## MgZn3O4 (space group Pmc21)
r2SCANh results
cell volume: 187.8 Å³
number of formula units Z: 2